Ce2SeCl2F2 (R-3m, no. 166) was studied in r2SCAN+rVV10, where its main component Vzz of the EFG tensor at F equals -4.86 ×10²¹ V/m² and its asymmetry parameter of the electric field gradient at F equals 0.01.

the La-Ni-Ga compound LaNi2Ga2 (I4/mmm, no. 139) was studied in r2SCAN, where its 5d-projected electron count per La site in the occupied bands equals 2.1, its La 5d-band center vs. EF (occupied states) equals -2.53 eV, its 4f-projected electron count per La site in the occupied bands equals 0.2, its La 4f-band center vs. EF (occupied states) equals -1.75 eV, its 3d-projected electron count per Ni site in the occupied bands equals 8.9 and its Ni 3d-band center vs. EF (occupied states) equals -1.90 eV.

Within r2SCAN+U, indium chromium vanadium oxide (In2CrVO6) (R3, no. 146) is found to have an E above hull of 46 meV/atom and a ρ of 6.37 g/cm³.

Y3CrB7 (Cmcm) was studied in r2SCAN, where its highest spin moment in any atom-centred sphere equals 1.63 μ_B.